First-principles data

boron subphosphide (B6P) [R-3m, rhombohedral], temperature: 300, grain: 2 by Boltzmann equation in the hybrid HSE06 => average lattice thermal conductivity at room temperature from the Boltzmann transport equation (HSE06) 221.32 W m⁻¹ K⁻¹, lattice thermal conductivity along the least conductive direction at room temperature (BTE, HSE06) 205.98 W m⁻¹ K⁻¹, ratio of maximum to minimum directional lattice thermal conductivity at room temperature from the Boltzmann transport equation with HSE06 1.11, average phonon broadening relative to mode frequency at room temperature from the BTE with the HSE06 hybrid functional 0.13 %, relative coherence contribution to the lattice thermal conductivity at room temperature (BTE, HSE06) 0.12 %, HSE06 mean phonon thermal conductivity κ_ph from the Boltzmann transport equation at room temperature and 2 nm grain size 3.13 W m⁻¹ K⁻¹ [observed: thermal conductivity 38 W/(m K) (boron carbide type, polycrystal, 300 K)]